{"formula": "Ti3Nb3Pt2", "sg": "R32", "xc": "r²SCAN", "mean Bader charge (Ti) [e]": 1.17, "mean Bader charge (Nb) [e]": 0.45, "mean Bader charge (Pt) [e]": -2.43}
{"formula": "Sc-Mg-Zn compound ScMg3Zn4", "sg": "I4/mmm", "xc": "r²SCAN", "mean Bader charge (Sc) [e]": 1.39, "mean Bader charge (Mg) [e]": 1.54, "mean Bader charge (Zn) [e]": -1.50}
{"formula": "barium vanadium sulfide (BaV12S16)", "sg": "Cm", "xc": "r²SCAN", "mean Bader charge (Ba) [e]": 1.61, "mean Bader charge (V) [e]": 1.41, "mean Bader charge (S) [e]": -1.16}
{"formula": "Ca3AgGa3Si2", "sg": "P-62m", "xc": "r²SCAN", "mean Bader charge (Ca) [e]": 1.34, "mean Bader charge (Ag) [e]": -0.83, "mean Bader charge (Ga) [e]": -0.20, "mean Bader charge (Si) [e]": -1.30}
{"formula": "Nb-Ru-Ga compound Nb2RuGa3", "sg": "P6_3/mmc", "xc": "r²SCAN", "mean Bader charge (Nb) [e]": 0.83, "mean Bader charge (Ru) [e]": -1.17, "mean Bader charge (Ga) [e]": -0.16}
{"formula": "hafnium titanium arsenide (HfTi2As2)", "sg": "P4/mbm", "xc": "r²SCAN", "mean Bader charge (Hf) [e]": 0.88, "mean Bader charge (Ti) [e]": 1.18, "mean Bader charge (As) [e]": -1.62}
{"formula": "europium niobium oxide (Eu5Nb4O15)", "sg": "P-3m1", "xc": "r²SCAN", "mean Bader charge (Eu) [e]": 1.71, "mean Bader charge (Nb) [e]": 2.77, "mean Bader charge (O) [e]": -1.31}
{"formula": "Na6ZnBr6Cl2", "sg": "Fm-3m", "xc": "r²SCAN+rVV10", "mean Bader charge (Na) [e]": 0.87, "mean Bader charge (Zn) [e]": 1.10, "mean Bader charge (Br) [e]": -0.76, "mean Bader charge (Cl) [e]": -0.89}